{"compound": "Ba3Sn2O7", "space_group": "Cmmm", "method": "r2SCAN meta-GGA", "frequency of the lowest Γ-point optical mode (negative values denote imaginary frequencies) [1/cm]": 28.08, "average high-frequency dielectric constant": 4.087, "mean long-wavelength refractive index": 2.022}
{"compound": "CsSc3Th2Se6", "space_group": "R-3m", "method": "r2SCAN meta-GGA", "volume [Å³/atom]": 25}
{"compound": "MgPd3Au12", "space_group": "P4/mmm", "system": "neutral N(i), 32 atoms per supercell, pure elements as reference", "method": "r2SCAN meta-GGA", "ΔEf [eV]": 2.8}
{"compound": "Mn3Al2Si", "space_group": "C2/m", "method": "r2SCAN meta-GGA", "modulus of rigidity [GPa]": 88, "modulus of elasticity in tension [GPa]": 209}